As₁₃Se₇₂Te₁₅ glass by r2SCAN with HSE06's shift -> refractive index (1550 nm) 3.138
ScAlO3 [P21/m] by r²SCAN -> first moment of the normalized scandium partial phonon density of states 297 1/cm, first moment of the normalized aluminum partial phonon density of states 453 1/cm, first moment of the normalized oxygen partial phonon density of states 480 1/cm